Simulation summary

[r2SCAN + SOC] HgNa2O2 (#139), hole transport: maximum power factor divided by relaxation time at 300 K = 22 ×10¹⁰ W/(m K² s), maximum power factor divided by relaxation time at 600 K = 40 ×10¹⁰ W/(m K² s), maximum power factor divided by relaxation time at 900 K = 47 ×10¹⁰ W/(m K² s)
[hybrid DFT (HSE06)] Cd3P3Y (#194): calculated VBM–CBM gap = 1.27 eV
[rVV10] S2Se4Sn2Te (#5): lowest optical phonon frequency at Γ (imaginary shown as negative) = 50.61 cm^-1
[DFT (r2SCAN)] Ta2SnO6 (C2/m), (010) surface, 3.8 Å film: surface electron affinity χ = 3.68 eV
[PET-MAD, on structures that it relaxed and DFT didn't] C15 CaNi2(111) (remark: on (111), O next to Ca, H to Ca and Ni): MLIP activation barrier Ea for dissociation of adsorbed H2O at MLIP-optimized geometries = 0.13 eV, ETS for H2O dissociation (relaxed and evaluated with an ML potential) = -0.88 eV
[r2SCAN+rVV10] As4La2Sn (#115): Sn–As nearest-neighbor distance = 2.82 Å, first-neighbor distance r(As–As) = 2.86 Å, La–As nearest-neighbor distance = 3.11 Å
[DFT (r2SCAN)] Ca2Au (C2/m): product of resistivity and electron mean free path along the least favourable axis = 25.2 ×10⁻¹⁶ Ω m²
[DFT (r2SCAN)] Hf2Li6O7 (#15): cohesive energy per atom with spin-orbit coupling (SOC) = 5.58 eV per atom
[r2SCAN+rVV10] C12H6O2S2 (#14): C 2p orbital occupancy per atom = 2.6, mean energy of the filled carbon 2p states measured from the valence band edge = -5.82 eV, H 1s orbital occupancy per atom = 0.7, mean energy of the filled hydrogen 1s states measured from the valence band edge = -7.66 eV, O 2p orbital occupancy per atom = 3.9, mean energy of the filled oxygen 2p states measured from the valence band edge = -6.62 eV
[DFT (r2SCAN)] IrMoRh4 (#65): principal EFG component Vzz at the Mo site = 0.73 ×10²¹ V/m², EFG asymmetry parameter η at the Mo site = 0.68, Mo quadrupolar coupling constant CQ (absolute value) = 0.388 MHz, frequency of the uppermost Mo NQR line = 0.108 MHz
[DFT (r2SCAN)] Ca2Ge2Sn (#127): resistivity ρa at T = 300 K = 35 uOhm cm, resistivity parallel to c at 300 K = 53 uOhm cm
[r2SCAN with HSE06 band edges] ordered ZnSe0.5S0.5 (#115), v_Zn center: transition level (0/2+) above Ev = 0.23 eV, transition level (0/2+) below Ec = 2.53 eV, double acceptor level (2−/−) above Ev = 1.27 eV, double acceptor level (2−/−) below Ec = 1.49 eV
[DFT (r2SCAN)] O6Ru2Zn (#150): centroid of the Zn-projected phonon DOS = 192 cm^-1, centroid of the Ru-projected phonon DOS = 249 cm^-1, centroid of the O-projected phonon DOS = 450 cm^-1
[r2SCAN+rVV10 with HSE06 band edges] tetragonal Ca4Bi2O(001) covered by tetragonal HfSiS(001) (remark: this method failed a lab check: a barrier's change between two metals on one substrate): barrier height ΦBn = 1.51 eV, barrier height ΦBp = -0.585 eV
[DFT (r2SCAN)] B2CoTa2 (#71): real part of the dielectric function at 633 nm = 0.50, imaginary part of the relative permittivity at 633 nm = 18
[the RPA on the bulk modulus (on r2SCAN's orbitals)] In2AlAs3 (Cc): bulk modulus K calculated within the RPA = 63.9 GPa